First-principles data

r²SCAN run on Ni3Al (trinickel aluminide) [#65] finished: unit-cell volume (8 atoms) = 88.01 Å³
PBE run on YIn2N3 [#71] finished: unit-cell volume (Z = 2) = 165.9 Å³, volume per atom = 13.83 Å³
SevenNet-0 (machine-learned potential) run on RbScCuN2 [#115] finished: unit-cell volume = 94.04 Å³, number of atoms in the cell = 5
r²SCAN run on MnPtBe [#129] finished: unit-cell volume (6 atoms) = 82.56 Å³
HSE06 run on Zr2TiN4 [#62] finished: unit-cell volume (28 atoms) = 313.9 Å³
r²SCAN run on Y3Sc3Zn2N2 [#166] finished: unit-cell volume (hexagonal axes, 60 atoms) = 1154 Å³
PBE run on FeAgGa2 [#38] finished: unit-cell volume (8 atoms) = 123.9 Å³, volume per atom = 15.49 Å³
r²SCAN run on Li7Ba2NiN4 [#44] finished: unit-cell volume (Z = 2) = 404.0 Å³